## scandium iron germanide ScFe₃Ge₂ [#191]
r²SCAN results
average QTAIM atomic volume of Sc: 11.6 Å³
average QTAIM atomic volume of Fe: 14.0 Å³
average QTAIM atomic volume of Ge: 16.8 Å³

## LaCo4Ge2 [P42/mnm]
r²SCAN results
average QTAIM atomic volume of La: 20.1 Å³
average QTAIM atomic volume of Co: 13.0 Å³
average QTAIM atomic volume of Ge: 17.6 Å³

## rubidium niobium chloride RbNbCl₆ [#148]
r2SCAN+rVV10 results
calculated minimum direct band gap: 2.55 eV

## SrCu3Ti4O12 [Im-3]
r2SCAN+U results
average QTAIM atomic volume of Sr: 13.7 Å³
average QTAIM atomic volume of Cu: 9.6 Å³
average QTAIM atomic volume of Ti: 6.8 Å³
average QTAIM atomic volume of O: 11.3 Å³

## ordered Sr₀.₅Ca₁.₅CuO₃ [#8]
r2SCAN+U results
convex hull distance ΔE_hull: 12 meV/atom
density: 4.60 g cm⁻³

## CuCd2(PO4)2 [P-1]
r²SCAN results
convex hull distance ΔE_hull: 0.0 meV/atom
crystal binding energy relative to isolated atoms: 4.67 eV atom⁻¹
density: 4.83 g cm⁻³

## K3Zn2SnF9 [P-3m1]
r²SCAN results
electron effective mass m*: 0.81 m_e

## Ni3Cu [P-6m2]
r²SCAN results
V/N: 11 Å^3/atom